{"compound": "SrNiIn2", "space_group": "Cmcm", "method": "r²SCAN", "remark": "metallic, and in good metals electrons carry most of the heat", "bulk over shear modulus": 2.77, "longitudinal sound speed [km/s]": 3.63, "transverse sound speed [km/s]": 1.79, "mean sound speed [km/s]": 2.01, "Debye temperature [K]": 205, "minimum lattice thermal conductivity [W/(m K)]": 0.47}
{"compound": "C22H24CoN4O8", "space_group": "P-1", "method": "r²SCAN+rVV10", "bulk over shear modulus": 2.60, "longitudinal sound speed [km/s]": 4.42, "transverse sound speed [km/s]": 2.23, "mean sound speed [km/s]": 2.50, "Debye temperature [K]": 354, "minimum lattice thermal conductivity [W/(m K)]": 1.1}